## Bi2O2S (P-3m1)
PET-OMAD-S (machine-learned potential) results
lowest optical phonon at the zone centre (negative if imaginary): 67.54 cm⁻¹
mean linear thermal expansion coefficient at 300 K: 16.96 10⁻⁶/K
thermal expansion coefficient across the c axis at 300 K: 19.22 10⁻⁶/K
thermal expansion coefficient along the c axis at 300 K: 12.44 10⁻⁶/K
mean Grüneisen parameter at 300 K: 2.478
heat capacity at constant pressure at 300 K: 118.25 J/(mol K)